Simulation summary

Formula & Symmetry & Method & Result \\
\hline
AgTaS₃ & Cmcm, no. 63 & r2SCAN & volume of the conventional unit cell 372.6 Å³; number of formula units Z 4; volume per atom 18.63 Å³ \\
In₂NSb & P4̄m2, no. 115 & PET-OMAD-S (machine-learned potential) & volume of the conventional unit cell 94.50 Å³; number of atoms in the cell 4 \\
BaSr4Ni & C2/c & r2SCAN & volume of the conventional unit cell 1155 Å³; number of formula units Z 4 \\
SiB6 & Pm-3m & revTPSS & volume of the conventional unit cell 69.72 Å³; number of formula units Z 1 \\
BiPTe3 & C2/m & rev-vdW-DF2 & volume of the conventional unit cell 618.7 Å³; number of atoms in the cell 20 \\
Y₂MoN₄ & P2₁2₁2₁, no. 19 & r2SCAN & volume of the conventional unit cell 377.7 Å³; number of formula units Z 4 \\
MoNiSi₄ & C2/m, no. 12 & PBEsol & volume of the conventional unit cell 170.6 Å³; number of atoms in the cell 12; volume per atom 14.22 Å³ \\
MgCdHg₂S₄ & P4̄m2, no. 115 & HSE06 & volume of the conventional unit cell 200.1 Å³; number of atoms in the cell 8 \\